First-principles data

r²SCAN predicts that Ba2Pd6GaAs (R-3m, no. 166) has an absorption of a small sphere in water (400 to 700 nm) of 19 μm²/μm³ and an absorption of a small sphere in water (700 to 1350 nm) of 5.3 μm²/μm³. r²SCAN predicts that BaMg4Sn2 (P4_2/mnm, no. 136) has an absorption of a small sphere in water (400 to 700 nm) of 14 μm²/μm³ and an absorption of a small sphere in water (700 to 1350 nm) of 4.5 μm²/μm³. r²SCAN gives BaNi4Si12 (Im-3, no. 204) an absorption of a small sphere in water (400 to 700 nm) of 11 μm²/μm³ and an absorption of a small sphere in water (700 to 1350 nm) of 4.4 μm²/μm³. r²SCAN predicts that Ca4RhAg (C2/c, no. 15) has an absorption of a small sphere in water (400 to 700 nm) of 39 μm²/μm³ and an absorption of a small sphere in water (700 to 1350 nm) of 6.4 μm²/μm³. r²SCAN predicts that AgAu2Sn4 (C2/m, no. 12) has an absorption of a small sphere in water (400 to 700 nm) of 10 μm²/μm³ and an absorption of a small sphere in water (700 to 1350 nm) of 2.7 μm²/μm³. r²SCAN+rVV10 gives Ba2PdPtBi4 (Amm2, no. 38) an absorption of a small sphere in water (400 to 700 nm) of 20 μm²/μm³ and an absorption of a small sphere in water (700 to 1350 nm) of 7.4 μm²/μm³. r²SCAN predicts that LaNiGe3 (Cmmm, no. 65) has an absorption of a small sphere in water (400 to 700 nm) of 15 μm²/μm³ and an absorption of a small sphere in water (700 to 1350 nm) of 4.8 μm²/μm³. r²SCAN predicts that SrIn3 (Pmmn, no. 59) has an absorption of a small sphere in water (400 to 700 nm) of 12 μm²/μm³ and an absorption of a small sphere in water (700 to 1350 nm) of 3.3 μm²/μm³. r²SCAN+rVV10 gives Li4Ba3Bi4 (Immm, no. 71) an absorption of a small sphere in water (400 to 700 nm) of 6.7 μm²/μm³ and an absorption of a small sphere in water (700 to 1350 nm) of 2.0 μm²/μm³. r²SCAN predicts that Li3CdGa (P2_1/m, no. 11) has an absorption of a small sphere in water (400 to 700 nm) of 19 μm²/μm³ and an absorption of a small sphere in water (700 to 1350 nm) of 7.8 μm²/μm³. r²SCAN predicts that Fe6AlSi (P4/mmm, no. 123) has an absorption of a small sphere in water (400 to 700 nm) of 16 μm²/μm³ and an absorption of a small sphere in water (700 to 1350 nm) of 6.6 μm²/μm³. r²SCAN predicts that Heusler Zr2TiAl has an absorption of a small sphere in water (400 to 700 nm) of 11 μm²/μm³ and an absorption of a small sphere in water (700 to 1350 nm) of 4.9 μm²/μm³. r²SCAN predicts that SrPdRuO6 (P312, no. 149) has an absorption of a small sphere in water (400 to 700 nm) of 13 μm²/μm³ and an absorption of a small sphere in water (700 to 1350 nm) of 3.5 μm²/μm³. r²SCAN predicts that UNiGa5 (P4/mmm, no. 123) has an absorption of a small sphere in water (400 to 700 nm) of 12 μm²/μm³ and an absorption of a small sphere in water (700 to 1350 nm) of 4.0 μm²/μm³. r²SCAN predicts that BaAuSn2 (C2/c) has an absorption of a small sphere in water (400 to 700 nm) of 16 μm²/μm³ and an absorption of a small sphere in water (700 to 1350 nm) of 5.7 μm²/μm³. r²SCAN gives La4Ni3Au (Pmm2, no. 25) an absorption of a small sphere in water (400 to 700 nm) of 17 μm²/μm³ and an absorption of a small sphere in water (700 to 1350 nm) of 6.0 μm²/μm³.